{"formula": "YLuZr", "sg": "P3m1", "xc": "r2SCAN", "unit-cell volume [Å³]": 83.92, "number of atoms in the cell": 3}
{"formula": "hexagonal PdTe", "xc": "r2SCAN", "unit cell volume (4 atoms) [Å³]": 86.95}
{"formula": "Ti2Zr2N", "sg": "P4/mmm", "xc": "r2SCAN+SOC", "conventional cell volume (Z = 1) [Å³]": 81.98}
{"formula": "Zr3Cu", "sg": "#221", "xc": "r2SCAN", "unit cell volume [Å³]": 79.62, "number of atoms in the cell": 4, "volume per atom [Å³]": 19.90}